DFT results

C1 Li3 Mn1 O7 Si1 [P21/m, #11] | r2SCAN+U | electric field gradient V_zz at C: 2.94 ×10²¹ V/m² | asymmetry parameter η of the C EFG tensor: 0.21
VCu3 intermetallic [I4/mmm, #139], constrained to the VNi3 lattice | PBEsol (remark: without LO-TO splitting) | highest optical phonon frequency at Γ: 333 cm⁻¹
Cs4Au2HBr [P2/m] | r2SCAN+rVV10 shifted to the HSE06 gap | photon energy at which the direct absorption coefficient reaches 1 μm⁻¹: 2.91 eV | calculated E_onset − E_g: 0.04 eV | photon energy at which the direct absorption coefficient reaches 10 μm⁻¹: 3.89 eV | α at 589 nm (direct transitions only): 0.00 per μm | ideal solar cell efficiency η (thickness L = 0.5 μm, direct absorption): 5.5 %
Pm-3m Ti3AlC(100)/Pm-3m NbRh3(100) junction | r2SCAN+rVV10 | ideal work of separation: 4.69 J/m² | minimum distance across the interface d_min: 2.02 Å | contact potential difference Φ(Ti3AlC) − Φ(NbRh3): -0.299 eV
Mo3 Nb1 S4 Se2 Te2 [P3m1, #156] | r2SCAN+D3(BJ) | frequency of the lowest Γ-point optical mode (negative values denote imaginary frequencies): 16.51 cm⁻¹
Ir3Fe3Cu2 intermetallic [Cmmm, #65], (001) in-plane biaxial strain of -1.2% | HSE06 | magnetic moment: 1.58 Bohr magnetons per atom
sodium samarium terbium telluride (Na3Sm2TbTe6) [C2/m, #12] | r2SCAN+rVV10 | conduction-band density-of-states effective mass: 1.2 m0 | N_c at 300 K: 3.3e+19 per cm³ | ΔE to next CB: 0.30 eV | effective hole mass: 0.54 m0 | DOS effective mass m*_DOS (holes): 1.1 m0 | effective DOS N_v (T = 300 K): 2.8e+19 per cm³
MnPd intermetallic [P4/mmm, #123], +0.75% axial strain in the [001] direction | LDA | DOS near E_F (about ±0.4 eV): 0.590 states/eV per atom | maximum local spin moment: 3.675 μ_B [experiment: unstrained MnPd (CuAuI type, P4/mmm): ordered moment = 4.4 μB (for Mn, 298 K, neutron diffraction)]
cesium copper chromium telluride (Cs2Cu2CrTe4) [C2/m, #12] | r2SCAN+rVV10 | density of states at the Fermi energy: 0.30 per eV per atom
Y5Cu2Bi intermetallic [I4/mcm, #140] | r²SCAN | density of states at the Fermi energy: 0.95 per eV per atom
barium calcium zinc selenide (BaCaZnSe3) [Cmcm, #63] | r2SCAN and r2SCAN+rVV10 | high-frequency dielectric constant ε_∞: 5.49 | ionic dielectric constant: 6.62 | refractive index n: 2.34 | refractive index anisotropy (Δn): 0.074 | optical reflectivity at photon energies below E_g: 0.161 | optical polarizability: 23.2 Å³ per formula unit
NaBaP [P-62m], holes | HSE06+SOC | (PF/τ)_max (300 K, abs(S) ≥ 100 μV/K): 3.4 ×10¹⁰ W/(m K² s)